Calculated properties

As2GeTe4 (Cm, No. 8) by r²SCAN+rVV10 → volume of the unit cell (14 atoms) 386.3 Å³
Mn2Ta (Fd-3m, No. 227) by r²SCAN → volume of the unit cell 330.5 Å³, number of formula units Z 8
MgFe2TeCl4 (C2) by r²SCAN+U+rVV10 → volume of the unit cell 359.0 Å³, number of atoms in the cell 16
Mg2S5Zn3 (R3m, No. 160) by PET-MAD-S 1.6 (machine-learned potential) → volume of the unit cell (hexagonal axes) 623.7 Å³, number of formula units Z 3
zinc-blende InSb (F-43m) by PET-OMAD-S+D3(BJ) (machine-learned potential) → volume of the unit cell 266.7 Å³, number of formula units Z 4
BrCl3Cs6O (R-3c, No. 167) by GGA-PBEsol → volume of the unit cell (hexagonal axes) 2524 Å³, number of formula units Z 6, volume per atom 38.24 Å³
Cl7Cu2K2Tl (I4/mmm, No. 139) by r²SCAN+rVV10 → volume of the unit cell (24 atoms) 564.0 Å³
LuBiO3 (R3c) by r²SCAN → volume of the unit cell (hexagonal axes) 458.1 Å³, number of formula units Z 6
Al3B2As5 (R3m) by PET-OMAD-S (machine-learned potential) → volume of the unit cell (hexagonal axes, Z = 3) 574.9 Å³
PtCu2 (P-3m1) by r²SCAN+D3(BJ)-ATM+SOC → volume of the unit cell (6 atoms) 77.55 Å³
Ag2ZnSnS4 (I-42m) by LDA → volume of the unit cell 343.3 Å³, number of formula units Z 2
GaGeIn2Zn2 (P1, No. 1) by r²SCAN → volume of the unit cell (Z = 1) 119.5 Å³
Sc4InB2N7 (Cm) by GGA-PBE → volume of the unit cell 331.5 Å³, number of atoms in the cell 28
Hf2SnB (P63/mmc) by r²SCAN → volume of the unit cell (Z = 2) 148.9 Å³
C3CaMg (Pmn21, No. 31) by HSE → volume of the unit cell 146.1 Å³, number of atoms in the cell 10
C5Mo2TaW2 (P3m1, No. 156) by GGA-PBE → volume of the unit cell 106.7 Å³, number of formula units Z 1
Sr2ZrTiO6 (Pmm2) by LDA → volume of the unit cell 127.4 Å³, number of atoms in the cell 10
ordered TaAs0.75P1.25 (P1, No. 1) by GGA-PBEsol → volume of the unit cell 196.5 Å³, number of atoms in the cell 12, volume per atom 16.38 Å³
Ti3CrMn2C (Fd-3m) by r²SCAN → volume of the unit cell (Z = 16) 1513 Å³
CuMg2MnPt2Ti2 (P-4m2, No. 115) by HSEsol → volume of the unit cell 114.1 Å³, number of atoms in the cell 8, volume per atom 14.27 Å³
Cu2HgSiTe2S2 (C2) by r²SCAN+rVV10 → volume of the unit cell (Z = 2) 367.7 Å³, volume per atom 22.98 Å³
FRb3Te (Pm-3m, No. 221) by GGA-PBEsol → volume of the unit cell (5 atoms) 163.9 Å³
CaSi4Y (P-3m1, No. 164) by r²SCAN → volume of the unit cell 121.2 Å³, number of formula units Z 1, volume per atom 20.20 Å³
Be7B3 (Im-3m) by r²SCAN → volume of the unit cell (40 atoms) 303.6 Å³, volume per atom 7.590 Å³